Calculated properties

Formula  Space group  System  Theory  Remark  Result
gamma-InSe  -  F_Se defect, site 3a at 0 0 0.28  hybrid DFT (HSE06)  -  E_ZPL (hole capture, initial charge 0) 0.92 eV; Franck–Condon relaxation energy on hole trapping by the 0 charge state 0.65 eV; ⟨ħω⟩ (h⁺ capture, initial q = 0) 15 meV; lower limit on the Huang–Rhys factor for hole capture by a center of charge 0 42.5; classical barrier for nonradiative hole capture in charge state 0 0.03 eV
cassiterite (SnO₂)  -  In_Sn defect  r2SCAN with HSE06 band edges  further charges may be stable  ZPL position for electron capture by a center of charge 0 1.99 eV; E_rel (e⁻ capture at q = 0) 1.03 eV; mean energy of the phonons coupled to electron capture by a center of charge 0 50 meV; lower-bound Huang-Rhys factor for capture of an electron by the defect with charge 0 20.6; classical NMP barrier (e⁻ capture, initial charge state 0) 0.23 eV; emission maximum assuming radiative electron capture by a center of charge 0 0.97 eV
Cu₃VTe₃S  R3m  Cr_Cu defect  r2SCAN with HSE06 band edges  -  E_ZPL (hole capture, initial charge -1) 0.85 eV; Franck–Condon relaxation energy on hole trapping by the -1 charge state 0.08 eV; PL peak position for radiative hole capture by the -1 charge state 0.77 eV; emission bandwidth at room temperature for hole capture by a center of charge -1 0.15 eV
calcite-type InBO₃  -  V_B defect  r2SCAN with HSE06 band edges  further charges may be stable  E_ZPL (hole capture, initial charge -1) 2.56 eV; Franck–Condon relaxation energy on hole trapping by the -1 charge state 1.47 eV; PL peak position for radiative hole capture by the -1 charge state 1.09 eV; emission bandwidth at room temperature for hole capture by a center of charge -1 0.70 eV
Ge₄Se₉  Pca2₁  V_Se defect, site 4a at 0.15 0.3 0.09  hybrid DFT (HSE06)  further charges may be stable  E_ZPL (hole capture, initial charge -1) 1.96 eV; Franck–Condon relaxation energy on hole trapping by the -1 charge state 0.71 eV; ⟨ħω⟩ (h⁺ capture, initial q = -1) 15 meV; lower limit on the Huang–Rhys factor for hole capture by a center of charge -1 48.3; classical barrier for nonradiative hole capture in charge state -1 0.55 eV; PL peak position for radiative hole capture by the -1 charge state 1.25 eV
SiSe₂  I4/mcm  As_Se defect  r2SCAN+rVV10 with HSE06 band edges  -  E_ZPL (hole capture, initial charge -1) 1.56 eV; Franck–Condon relaxation energy on hole trapping by the -1 charge state 0.30 eV; ⟨ħω⟩ (h⁺ capture, initial q = -1) 45 meV; classical barrier for nonradiative hole capture in charge state -1 1.35 eV; PL peak position for radiative hole capture by the -1 charge state 1.27 eV; emission bandwidth at room temperature for hole capture by a center of charge -1 0.33 eV
WOF4  I4  N on O's site  r2SCAN+rVV10 with HSE06 band edges  further charges may be stable  ZPL position for electron capture by a center of charge 0 2.55 eV; E_rel (e⁻ capture at q = 0) 1.14 eV; mean energy of the phonons coupled to electron capture by a center of charge 0 64 meV; lower-bound Huang-Rhys factor for capture of an electron by the defect with charge 0 17.8; classical NMP barrier (e⁻ capture, initial charge state 0) 0.44 eV; emission maximum assuming radiative electron capture by a center of charge 0 1.41 eV
Ca5Ge3O11  P-1  interstitial O  r2SCAN with HSE06 band edges  -  E_ZPL (hole capture, initial charge -2) 2.72 eV; Franck–Condon relaxation energy on hole trapping by the -2 charge state 1.50 eV; PL peak position for radiative hole capture by the -2 charge state 1.23 eV; emission bandwidth at room temperature for hole capture by a center of charge -2 0.70 eV
strontium niobium nitride (Sr₂NbN₃)  C2/c  Ti_Nb defect  r2SCAN with HSE06 band edges  -  ZPL position for electron capture by a center of charge 0 2.59 eV; E_rel (e⁻ capture at q = 0) 0.46 eV; mean energy of the phonons coupled to electron capture by a center of charge 0 54 meV; lower-bound Huang-Rhys factor for capture of an electron by the defect with charge 0 8.7; classical NMP barrier (e⁻ capture, initial charge state 0) 2.43 eV; emission maximum assuming radiative electron capture by a center of charge 0 2.13 eV
2H-WSe₂  P6₃/mmc  Nᵢ defect  DD-RSH-CAM  -  E_ZPL (hole capture, initial charge -1) 0.78 eV; Franck–Condon relaxation energy on hole trapping by the -1 charge state 0.09 eV; ⟨ħω⟩ (h⁺ capture, initial q = -1) 30 meV; lower limit on the Huang–Rhys factor for hole capture by a center of charge -1 3.1; classical barrier for nonradiative hole capture in charge state -1 1.22 eV; PL peak position for radiative hole capture by the -1 charge state 0.68 eV
Sr2CuO2Br  R-3m  F on O's site  r2SCAN with HSE06 band edges  -  E_ZPL (hole capture, initial charge 0) 2.95 eV; Franck–Condon relaxation energy on hole trapping by the 0 charge state 0.96 eV; PL peak position for radiative hole capture by the 0 charge state 1.99 eV; emission bandwidth at room temperature for hole capture by a center of charge 0 0.55 eV
Ca3Al2P4  C2/c  interstitial Al  r2SCAN with HSE06 band edges  -  E_ZPL (hole capture, initial charge +2) 1.00 eV; Franck–Condon relaxation energy on hole trapping by the +2 charge state 0.25 eV; ⟨ħω⟩ (h⁺ capture, initial q = +2) 34 meV; lower limit on the Huang–Rhys factor for hole capture by a center of charge +2 7.4; classical barrier for nonradiative hole capture in charge state +2 0.57 eV; PL peak position for radiative hole capture by the +2 charge state 0.75 eV
paralstonite BaCa(CO₃)₂  -  N_O defect, site 6g at 0.19 0.51 0.64  r2SCAN with HSE06 band edges  further charges may be stable  ZPL position for electron capture by a center of charge 0 3.43 eV; E_rel (e⁻ capture at q = 0) 1.41 eV; mean energy of the phonons coupled to electron capture by a center of charge 0 84 meV; lower-bound Huang-Rhys factor for capture of an electron by the defect with charge 0 16.9; classical NMP barrier (e⁻ capture, initial charge state 0) 0.72 eV; emission maximum assuming radiative electron capture by a center of charge 0 2.01 eV
magnesium vanadium oxide (Mg₃V₂O₈)  R-3m  Li_Mg defect  r2SCAN with HSE06 band edges  further charges may be stable  ZPL position for electron capture by a center of charge 0 3.96 eV; E_rel (e⁻ capture at q = 0) 0.93 eV; mean energy of the phonons coupled to electron capture by a center of charge 0 78 meV; lower-bound Huang-Rhys factor for capture of an electron by the defect with charge 0 11.9; classical NMP barrier (e⁻ capture, initial charge state 0) 2.48 eV; emission maximum assuming radiative electron capture by a center of charge 0 3.03 eV
CaGeO3 wollastonite  P-1  Cl on O's site, site 2i at 0.23 0.64 0.54  r2SCAN with HSE06 band edges  -  E_ZPL (hole capture, initial charge -1) 3.47 eV
YOF  P2₁/c  Yᵢ defect  r2SCAN with HSE06 band edges  further charges may be stable  E_ZPL (hole capture, initial charge +2) 3.93 eV; Franck–Condon relaxation energy on hole trapping by the +2 charge state 1.03 eV; ⟨ħω⟩ (h⁺ capture, initial q = +2) 57 meV; lower limit on the Huang–Rhys factor for hole capture by a center of charge +2 18.2; classical barrier for nonradiative hole capture in charge state +2 2.04 eV; PL peak position for radiative hole capture by the +2 charge state 2.90 eV